First-principles data

Mn6FeRu (Cmmm, No. 65) by r2SCAN with spin–orbit coupling => spin magnetization μ₀M 1.03 T